Computed values

r2SCAN+rVV10 run on CaUO4(01-12) [R-3m] with a CuS(0001) [P63/mmc] overlayer finished: shortest interatomic distance across the interface = 1.96 angstrom